trigonal AuIn2Ni2 (P3m1) by LDA -> unit cell volume (Z = 1) 80.12 Å³, volume per atom 16.02 Å³
NaCl-type thorium monophosphide by r²SCAN -> unit cell volume (8 atoms) 202.2 Å³
orthorhombic CaSn (Cmcm) by r²SCAN -> unit cell volume 242.6 Å³, number of formula units Z 4
PbGeAs2 (P-4m2) by PET-OMat-S (machine-learned potential) -> unit cell volume (Z = 1) 120.1 Å³
monoclinic CdSeTe5Zn5 (Cm) by Stillinger-Weber (force field) -> unit cell volume (Z = 2) 677.3 Å³, volume per atom 28.22 Å³
orthorhombic B2Mo2Ru3Ta3 (Amm2) by r²SCAN -> unit cell volume 272.2 Å³, number of formula units Z 2
trigonal OsV2 (P-3m1) by r²SCAN -> unit cell volume (Z = 1) 40.45 Å³
hexagonal BaGa4Y (P6/mmm) by GGA-PBE -> unit cell volume (Z = 1) 149.7 Å³